Simulation summary

* monoclinic MgBi2 (space group C2/m, no. 12): r²SCAN+rVV10 modulus of rigidity (G) 11.0 GPa, Young modulus 29.9 GPa, lateral contraction ratio ν 0.36, volumetric mass density 8.33 g/cc, incompressibility K 34.7 GPa, elastic anisotropy (universal index) 0.92
* monoclinic CsCaCuH4 (space group P2_1/m, no. 11): r²SCAN modulus of rigidity (G) 12.9 GPa, Young modulus 32.9 GPa, lateral contraction ratio ν 0.27, volumetric mass density 3.49 g/cc, incompressibility K 23.7 GPa, elastic anisotropy (universal index) 1.3
* rhombohedral MgNi3O7 (space group R-3, no. 148): r²SCAN modulus of rigidity (G) 35 GPa, Young modulus 95 GPa
* monoclinic Fe2Pd6Ag (space group C2/m, no. 12): r²SCAN modulus of rigidity (G) 51.9 GPa, Young modulus 141 GPa, lateral contraction ratio ν 0.36, volumetric mass density 10.8 g/cc, incompressibility K 166 GPa, elastic anisotropy (universal index) 1.5
* orthorhombic NaLi2PO4 (space group Pnma, no. 62): r²SCAN modulus of rigidity (G) 40.3 GPa, Young modulus 101 GPa, lateral contraction ratio ν 0.25, volumetric mass density 2.62 g/cc, incompressibility K 63.5 GPa, elastic anisotropy (universal index) 1.1; vs measured: density 2.58 g/cm³ (nalipoite, single crystal)
* In(TeO3)Br (space group P21/c): r²SCAN+rVV10 modulus of rigidity (G) 27.5 GPa, Young modulus 67.8 GPa, lateral contraction ratio ν 0.23, volumetric mass density 5.95 g/cc, incompressibility K 37.9 GPa, elastic anisotropy (universal index) 2.4
* rhombohedral Ti3Ru4Ga (space group R-3m, no. 166): r²SCAN modulus of rigidity (G) 106 GPa, Young modulus 275 GPa, lateral contraction ratio ν 0.30, volumetric mass density 9.07 g/cc, incompressibility K 231 GPa, elastic anisotropy (universal index) 0.09
* hexagonal BaMoO3 (space group P6_3/mmc, no. 194): r²SCAN modulus of rigidity (G) 67 GPa, Young modulus 172 GPa; vs measured: BaMoO3 (cubic perovskite, Pm-3m): shear modulus 94 GPa